* YCCl [C2/m]: r2SCAN+rVV10 cell volume V 473.3 Å³, number of atoms in the cell 24
* CaSbTe2F [P4/nmm]: r2SCAN+D3(BJ) unit cell volume 265.4 Å³, number of formula units Z 2
* ordered chalcopyrite zinc tin phosphide: HSE06+D3 unit cell volume (16 atoms) 350.2 Å³
* LaAlCl6 [C2]: PET-OMAD-S+D3(BJ) (machine-learned potential) unit cell volume 429.9 Å³, number of atoms in the cell 16
* NbTaV2O8 [Pm]: PBE unit-cell volume 135.9 Å³, number of atoms in the cell 12
* LaNi3Cu2 [P6/mmm]: r2SCAN+SOC volume of the conventional unit cell (6 atoms) 86.70 Å³, volume per atom 14.45 Å³
* KCuPS4 [I-4]: PBEsol unit-cell volume 344.3 Å³, number of formula units Z 2, volume per atom 24.59 Å³
* Ti6AlGaC [F-43m]: mBEEF conventional cell volume (Z = 4) 548.0 Å³
* cesium bismuthide [Fm-3m]: PBEsol cell volume (16 atoms) 776.9 Å³
* Ca2La2Rh [P4/mmm]: r2SCAN unit-cell volume 183.9 Å³, number of formula units Z 1
* GdCr6Ge6 [P6/mmm]: PBE+U unit cell volume 189.2 Å³, number of atoms in the cell 13
* Ba3U4O13 [I4/mmm]: r2SCAN unit cell volume (40 atoms) 640.0 Å³
* Ba2Rh2Zn [Immm]: r2SCAN+D3(BJ)-ATM conventional cell volume (Z = 2) 241.9 Å³
* HfAu8 [I4/mmm]: PBEsol unit cell volume (18 atoms) 311.8 Å³, volume per atom 17.32 Å³
* Ca3Zn2P4 [C2/m]: r2SCAN cell volume V 365.0 Å³, number of atoms in the cell 18
* CdSnO2 [P4/mmm]: CHGNet 0.3.0 (machine-learned potential) volume of the conventional unit cell 61.14 Å³, number of atoms in the cell 4